DFT results

With PET-OMat-S (machine-learned potential), we obtain for Hf2ZrN2 in R3m a cell volume (hexagonal axes, 15 atoms) of 213.9 Å³.

With PBE, we obtain for CdCl2 in I-42d a unit cell volume (Z = 4) of 413.2 Å³.

Calculations on Mg4SiGeO8 in I-4 with r2SCAN yield a cell volume V of 326.7 Å³ and a number of formula units Z of 2.

With PBE, we obtain for RbO in P63/mmc a conventional cell volume (8 atoms) of 178.1 Å³.

With r2SCAN, we obtain for CaLaGa4 in F-43m a unit-cell volume of 505.1 Å³ and a number of formula units Z of 4.

Calculations on Fe3Pu(BO3)4 in C2 with r²SCAN+U yield a cell volume V of 407.2 Å³ and a number of atoms in the cell of 40.

With r²SCAN+D3(BJ), we obtain for Ag3Cu3Sn2 in Pm a volume of the conventional unit cell (Z = 2) of 258.4 Å³.

With r2SCAN, we obtain for SrZnSn2O6 in R3 a unit cell volume (hexagonal axes) of 384.9 Å³ and a number of formula units Z of 3.

With r2SCAN, we obtain for Nd2Co2Ga in Immm a volume of the unit cell (Z = 2) of 203.0 Å³ and a volume per atom of 20.30 Å³.

With PBE, we obtain for Hf2GeSi3 in C2 a volume of the conventional unit cell (12 atoms) of 199.8 Å³.

Calculations on Ni9InSn2 in P4/mmm with PBEsol yield a unit cell volume (12 atoms) of 149.3 Å³ and a volume per atom of 12.44 Å³.

Calculations on BaNiTiO4 in P1 with r²SCAN+U yield a volume of the conventional unit cell of 937.9 Å³ and a number of atoms in the cell of 77.